Computed values

## Ca₇Pt₄Sn₁₃ (P4/m)
r2SCAN meta-GGA results
DOS(EF): 0.43 per eV per atom

## Ag2TeS3 (Cmc21)
r²SCAN+rVV10 results
ΔE_hull: 56 meV per atom
cohesive energy: 3.04 eV atom⁻¹
D_calc: 4.84 g cm⁻³
formation energy per atom including spin-orbit coupling: -0.022 eV atom⁻¹

## Y₃Sb₅O₁₂ (I4̄3m)
r2SCAN meta-GGA results
lattice thermal conductivity along the a axis at 300 K from the Boltzmann transport equation with r2SCAN: 1.67 W/mK
κ_lat,b (300 K, BTE, r2SCAN): 1.67 W/mK
lattice contribution to the c-axis thermal conductivity at 300 K from Boltzmann transport theory at the r2SCAN level: 1.67 W/mK
Λ50 at 300 K (phonon BTE, r2SCAN): 39.0 nm
isotope-pure κph at T = 300 K, averaged over directions (BTE, r2SCAN): 1.80 W/mK
relative weight of four-phonon processes in the scattering of heat-conducting phonons at 300 K (r2SCAN Boltzmann transport): 7.1 %

## K₃C₄S (P3̄m1)
r²SCAN+rVV10 results
net magnetic moment μ: 0.00 μ_B/atom